- Fe₅Ti₆ [Immm]: r2SCAN meta-GGA imaginary part of the dielectric constant due to interband transitions at 3 eV 28, imaginary part of the dielectric constant due to interband transitions at 5 eV 9.7
- La2PdAl4Ge2 [I4/mmm]: r2SCAN meta-GGA imaginary part of the dielectric constant due to interband transitions at 3 eV 19, imaginary part of the dielectric constant due to interband transitions at 5 eV 9.1
- RhRu₂Y₃ [P4/mmm]: r2SCAN meta-GGA imaginary part of the dielectric constant due to interband transitions at 3 eV 9.7, imaginary part of the dielectric constant due to interband transitions at 5 eV 9.7
- GaPt₄Sc₂Si₃ [P4̄m2]: r2SCAN meta-GGA imaginary part of the dielectric constant due to interband transitions at 3 eV 14, imaginary part of the dielectric constant due to interband transitions at 5 eV 7.6
- CaIrPtGa2 [P4/nmm]: r2SCAN meta-GGA imaginary part of the dielectric constant due to interband transitions at 0.5 eV 67, imaginary part of the dielectric constant due to interband transitions at 0.75 eV 73, imaginary part of the dielectric constant due to interband transitions at 1 eV 54, imaginary part of the dielectric constant due to interband transitions at 1.25 eV 33, imaginary part of the dielectric constant due to interband transitions at 1.5 eV 23, imaginary part of the dielectric constant due to interband transitions at 2 eV 19
- IrPbTlO₄ [Imma]: r2SCAN meta-GGA imaginary part of the dielectric constant due to interband transitions at 3 eV 3.2, imaginary part of the dielectric constant due to interband transitions at 5 eV 4.6
- RhMn₂Sr₃O₉ [P3̄m1]: r2SCAN+U imaginary part of the dielectric constant due to interband transitions at 0.5 eV 4.3, imaginary part of the dielectric constant due to interband transitions at 0.75 eV 4.5, imaginary part of the dielectric constant due to interband transitions at 1 eV 3.9, imaginary part of the dielectric constant due to interband transitions at 1.25 eV 2.9, imaginary part of the dielectric constant due to interband transitions at 1.5 eV 4.0, imaginary part of the dielectric constant due to interband transitions at 2 eV 7.0
- Au₄HfY [P4/mmm]: r2SCAN meta-GGA imaginary part of the dielectric constant due to interband transitions at 3 eV 14, imaginary part of the dielectric constant due to interband transitions at 5 eV 11
- Ru₄La₃P₄ [Immm]: r2SCAN meta-GGA imaginary part of the dielectric constant due to interband transitions at 3 eV 15, imaginary part of the dielectric constant due to interband transitions at 5 eV 8.7
- Sc2MgZn5 [Amm2]: r2SCAN meta-GGA imaginary part of the dielectric constant due to interband transitions at 0.5 eV 81, imaginary part of the dielectric constant due to interband transitions at 0.75 eV 45, imaginary part of the dielectric constant due to interband transitions at 1 eV 35, imaginary part of the dielectric constant due to interband transitions at 1.25 eV 27, imaginary part of the dielectric constant due to interband transitions at 1.5 eV 22, imaginary part of the dielectric constant due to interband transitions at 2 eV 15
- PdNi₂Se₄ [Fd3̄m]: r2SCAN meta-GGA imaginary part of the dielectric constant due to interband transitions at 0.5 eV 68, imaginary part of the dielectric constant due to interband transitions at 0.75 eV 54, imaginary part of the dielectric constant due to interband transitions at 1 eV 33, imaginary part of the dielectric constant due to interband transitions at 1.25 eV 24, imaginary part of the dielectric constant due to interband transitions at 1.5 eV 22, imaginary part of the dielectric constant due to interband transitions at 2 eV 17
- Sn₅TeSe₅ [C2/m]: r2SCAN+rVV10 imaginary part of the dielectric constant due to interband transitions at 3 eV 19, imaginary part of the dielectric constant due to interband transitions at 5 eV 5.3
- Nb2Mn3Si [P63/mmc]: r2SCAN meta-GGA imaginary part of the dielectric constant due to interband transitions at 0.5 eV 87, imaginary part of the dielectric constant due to interband transitions at 0.75 eV 65, imaginary part of the dielectric constant due to interband transitions at 1 eV 59, imaginary part of the dielectric constant due to interband transitions at 1.25 eV 47, imaginary part of the dielectric constant due to interband transitions at 1.5 eV 35, imaginary part of the dielectric constant due to interband transitions at 2 eV 29
- Ag₆Sr₅Ba [Cmmm]: r2SCAN meta-GGA imaginary part of the dielectric constant due to interband transitions at 0.5 eV 20, imaginary part of the dielectric constant due to interband transitions at 0.75 eV 5.7, imaginary part of the dielectric constant due to interband transitions at 1 eV 3.9, imaginary part of the dielectric constant due to interband transitions at 1.25 eV 3.4, imaginary part of the dielectric constant due to interband transitions at 1.5 eV 3.3, imaginary part of the dielectric constant due to interband transitions at 2 eV 7.9
- NiPt2Ag [R3m]: r2SCAN meta-GGA imaginary part of the dielectric constant due to interband transitions at 0.5 eV 60, imaginary part of the dielectric constant due to interband transitions at 0.75 eV 41, imaginary part of the dielectric constant due to interband transitions at 1 eV 28, imaginary part of the dielectric constant due to interband transitions at 1.25 eV 26, imaginary part of the dielectric constant due to interband transitions at 1.5 eV 21, imaginary part of the dielectric constant due to interband transitions at 2 eV 16
- Pt₂Rh₆Nb [C2/m]: r2SCAN meta-GGA imaginary part of the dielectric constant due to interband transitions at 0.5 eV 240, imaginary part of the dielectric constant due to interband transitions at 0.75 eV 131, imaginary part of the dielectric constant due to interband transitions at 1 eV 82, imaginary part of the dielectric constant due to interband transitions at 1.25 eV 63, imaginary part of the dielectric constant due to interband transitions at 1.5 eV 48, imaginary part of the dielectric constant due to interband transitions at 2 eV 35
- SnPd₆Mg [P4/mmm]: r2SCAN meta-GGA imaginary part of the dielectric constant due to interband transitions at 3 eV 12, imaginary part of the dielectric constant due to interband transitions at 5 eV 5.5
- Sr2PdCu2 [C2/c]: r2SCAN meta-GGA imaginary part of the dielectric constant due to interband transitions at 3 eV 8.3, imaginary part of the dielectric constant due to interband transitions at 5 eV 4.1
- SnPt₇P₂ [I4/mmm]: r2SCAN meta-GGA imaginary part of the dielectric constant due to interband transitions at 0.5 eV 52, imaginary part of the dielectric constant due to interband transitions at 0.75 eV 35, imaginary part of the dielectric constant due to interband transitions at 1 eV 48, imaginary part of the dielectric constant due to interband transitions at 1.25 eV 50, imaginary part of the dielectric constant due to interband transitions at 1.5 eV 35, imaginary part of the dielectric constant due to interband transitions at 2 eV 21
- TiV2Ni [P4mm]: r2SCAN meta-GGA imaginary part of the dielectric constant due to interband transitions at 0.5 eV 108, imaginary part of the dielectric constant due to interband transitions at 0.75 eV 77, imaginary part of the dielectric constant due to interband transitions at 1 eV 49, imaginary part of the dielectric constant due to interband transitions at 1.25 eV 41, imaginary part of the dielectric constant due to interband transitions at 1.5 eV 36, imaginary part of the dielectric constant due to interband transitions at 2 eV 24
- Zn₄Cu₁₅Ge [P4/mmm]: r2SCAN meta-GGA imaginary part of the dielectric constant due to interband transitions at 3 eV 7.4, imaginary part of the dielectric constant due to interband transitions at 5 eV 6.3
- In₉Zn₂Ca₃ [Immm]: r2SCAN meta-GGA imaginary part of the dielectric constant due to interband transitions at 0.5 eV 77, imaginary part of the dielectric constant due to interband transitions at 0.75 eV 62, imaginary part of the dielectric constant due to interband transitions at 1 eV 40, imaginary part of the dielectric constant due to interband transitions at 1.25 eV 42, imaginary part of the dielectric constant due to interband transitions at 1.5 eV 36, imaginary part of the dielectric constant due to interband transitions at 2 eV 27
- AgZn3Ga4 [C2/m]: r2SCAN meta-GGA imaginary part of the dielectric constant due to interband transitions at 0.5 eV 164, imaginary part of the dielectric constant due to interband transitions at 0.75 eV 103, imaginary part of the dielectric constant due to interband transitions at 1 eV 70, imaginary part of the dielectric constant due to interband transitions at 1.25 eV 54, imaginary part of the dielectric constant due to interband transitions at 1.5 eV 40, imaginary part of the dielectric constant due to interband transitions at 2 eV 31
- InCu₂La₈ [C2/m]: r2SCAN meta-GGA imaginary part of the dielectric constant due to interband transitions at 3 eV 8.5, imaginary part of the dielectric constant due to interband transitions at 5 eV 5.0